Calculated properties

We ran r2SCAN with independent particles and HSE06's gap, at long wavelengths on Ca2 O6 Pd1 Ti1 [P21/m] (gap: HSE06, wavelength: 589, thickness: 500) and found that its index of refraction n(λ → ∞) at the independent-particle level is 2.66 and its long-wavelength birefringence in the independent-particle approximation is 0.156.
When Li3S2 [P21/c] (gap: HSE06, wavelength: 330, thickness: 500) is calculated with r2SCAN with independent particles and HSE06's gap, at long wavelengths, the index of refraction n(λ → ∞) at the independent-particle level is 2.00 and the long-wavelength birefringence in the independent-particle approximation is 0.166.
We ran r2SCAN+rVV10 with independent particles and r2SCAN+rVV10's gap, at long wavelengths on Cs1 Pd1 Pt1 Se3 [C2/m] (gap: own, wavelength: 589, thickness: 500) and found that its index of refraction n(λ → ∞) at the independent-particle level is 3.15 and its long-wavelength birefringence in the independent-particle approximation is 0.785.
When CsAuSe [Cmcm] (gap: own, wavelength: 589, thickness: 500) is calculated with r2SCAN+rVV10 with independent particles and r2SCAN+rVV10's gap, at long wavelengths, the index of refraction n(λ → ∞) at the independent-particle level is 2.28 and the long-wavelength birefringence in the independent-particle approximation is 0.412.
When O15 Sn4 Sr1 Ta4 [P-3m1] (gap: G0W0, wavelength: 285, thickness: 500) is calculated with r2SCAN with independent particles and G0W0's gap, at long wavelengths, the index of refraction n(λ → ∞) at the independent-particle level is 2.19 and the long-wavelength birefringence in the independent-particle approximation is 0.119.
When Co3As2O6 [I-43m] (gap: HSE06, wavelength: 589, thickness: 500) is calculated with r2SCAN+U with independent particles and HSE06's gap, at long wavelengths, the index of refraction n(λ → ∞) at the independent-particle level is 1.88 and the long-wavelength birefringence in the independent-particle approximation is 0.002.
We ran r2SCAN+U with independent particles and r2SCAN+U's gap, at long wavelengths on Fe1 Na2 Ni1 O4 [P-1] (gap: own, wavelength: 589, thickness: 500) and found that its index of refraction n(λ → ∞) at the independent-particle level is 2.41 and its long-wavelength birefringence in the independent-particle approximation is 0.559.
When LiAgGe2Te3 [Cm] (gap: HSE06, wavelength: 589, thickness: 500) is calculated with r2SCAN with independent particles and HSE06's gap, at long wavelengths, the index of refraction n(λ → ∞) at the independent-particle level is 4.19 and the long-wavelength birefringence in the independent-particle approximation is 0.713.